Crystal & Space group & Method & Result \\
\hline
Ac1 K2 La1 Te4 & P2/m & r²SCAN+rVV10 & m$_{e}$* (DOS) 0.97 m_0; effective density of states for electrons at T = 300 K 2.4e+19 per cm³; energy difference between the first and second conduction bands 0.02 eV; hole effective mass m$_{p}$* 0.89 m_0; m$_{dh}$* 1.5 m_0; N$_{V}$ (300 K) 4.4e+19 per cm³ \\
Ca2 N2 Ni1 & I4/mmm & r2SCAN & m$_{e}$* (DOS) 9.2 m_0; effective density of states for electrons at T = 300 K 7e+20 per cm³; E(next same-spin CB) − E(lowest CB) 0.00 eV; hole effective mass m$_{p}$* 1.0 m_0; m$_{dh}$* 1.3 m_0; N$_{V}$ (300 K) 3.9e+19 per cm³ \\
ordered Ba$_{0.25}$Sr$_{0.75}$S & Cmmm & r²SCAN+rVV10 & m$_{e}$* (DOS) 0.81 m_0; effective density of states for electrons at T = 300 K 1.8e+19 per cm³; energy difference between the first and second conduction bands 0.03 eV; hole effective mass m$_{p}$* 0.93 m_0; m$_{dh}$* 1.8 m_0; N$_{V}$ (300 K) 6.1e+19 per cm³ \\
As1 Cd2 La2 O2 P1 & P4mm & r2SCAN & m$_{e}$* (DOS) 0.54 m_0; effective density of states for electrons at T = 300 K 9.9e+18 per cm³; energy difference between the first and second conduction bands 0.05 eV; hole effective mass m$_{p}$* 0.47 m_0; m$_{dh}$* 1.5 m_0; N$_{V}$ (300 K) 4.6e+19 per cm³ \\
Cs1 F7 Hg2 Na2 & I4/mmm & r2SCAN & m$_{e}$* (DOS) 0.48 m_0; effective density of states for electrons at T = 300 K 8.3e+18 per cm³; energy difference between the first and second conduction bands 1.51 eV; hole effective mass m$_{p}$* 0.91 m_0; m$_{dh}$* 3.1 m_0; N$_{V}$ (300 K) 1.4e+20 per cm³ \\
Cl7 Cs3 Ti1 & P4/mbm & r²SCAN+rVV10 & m$_{e}$* (DOS) 14 m_0; effective density of states for electrons at T = 300 K 1.3e+21 per cm³; energy difference between the first and second conduction bands 0.00 eV; hole effective mass m$_{p}$* 4.3 m_0; m$_{dh}$* 17 m_0; N$_{V}$ (300 K) 1.8e+21 per cm³ \\
As1 Br6 K2 Li1 & R-3 & r²SCAN+rVV10 & m$_{e}$* (DOS) 1.7 m_0; effective density of states for electrons at T = 300 K 5.5e+19 per cm³; energy difference between the first and second conduction bands 0.59 eV; hole effective mass m$_{p}$* 1.9 m_0; m$_{dh}$* 4.9 m_0; N$_{V}$ (300 K) 2.7e+20 per cm³ \\
Ca1 Cr1 O3 & P-1 & r²SCAN+U & m$_{e}$* (DOS) 7.6 m_0; effective density of states for electrons at T = 300 K 5.2e+20 per cm³; E(next same-spin CB) − E(lowest CB) 0.12 eV; absolute energy difference between the majority- and minority-spin conduction band edges 1.73 eV; hole effective mass m$_{p}$* 4.1 m_0; m$_{dh}$* 4.2 m_0 \\